Task: estimate the PET-MAD-S 1.6 (machine-learned potential) result for tetragonal Ir₂Pt₂AlAs (P4mm, No. 99).
Answer: unit cell volume (Z = 1) 93.42 Å³

Task: estimate the GFN1-xTB (tight binding) result for hexagonal B₂NP (P-6m2, No. 187) (remark: doubtful: it relaxed to a cell whose proportions differ from the given one's by over 8%).
Answer: unit cell volume 51.85 Å³, number of atoms in the cell 4 and volume per atom 12.96 Å³

Q: What does r²SCAN+rVV10 give for orthorhombic GaBi (Pnnm, No. 58)?
A: The unit cell volume is 244.3 Å³, the number of atoms in the cell is 8 and the volume per atom is 30.54 Å³.

Q: What does r²SCAN+rVV10 give for rhombohedral CsBS₂ (R-3c, No. 167)?
A: The unit cell volume (hexagonal axes, Z = 18) is 2146 Å³ and the volume per atom is 29.80 Å³.

Q: What does HSE06 give for tetragonal Y₃PdAg₂ (P4/mmm, No. 123)?
A: The unit cell volume (6 atoms) is 139.8 Å³.

Task: estimate the PBEsol result for cubic Ba₂IrZnO₆ (Fm-3m, No. 225) (remark: not the ground state).
Answer: unit cell volume (40 atoms) 520.0 Å³

Q: What does r2SCAN give for La4Ni2Pd (Cc)?
A: The unit cell volume is 717.4 Å³, the number of atoms in the cell is 28 and the volume per atom is 25.62 Å³.

Q: What does vdW-DF3-opt2 give for orthorhombic AgSn₄ (Ccce, No. 68)?
A: The unit cell volume is 513.8 Å³ and the number of formula units Z is 4.

Q: What does r2SCAN give for cubic Sc₆ZnAlO₂ (Fm-3m, No. 225)?
A: The unit cell volume is 662.0 Å³, the number of formula units Z is 4 and the volume per atom is 16.55 Å³.

Task: estimate the r²SCAN+D3(BJ)-ATM+SOC result for rhombohedral LaHCl₂ (R3m, No. 160).
Answer: unit cell volume (hexagonal axes, 12 atoms) 274.7 Å³ and volume per atom 22.89 Å³

Q: What does PET-OMat-S (machine-learned potential) give for trigonal PdCo₂PtGe₂ (P3m1, No. 156)?
A: The unit cell volume (Z = 1) is 84.18 Å³.

Q: What does revPBE give for B2 HfCo (Pm-3m, No. 221)?
A: The unit cell volume (Z = 1) is 32.46 Å³.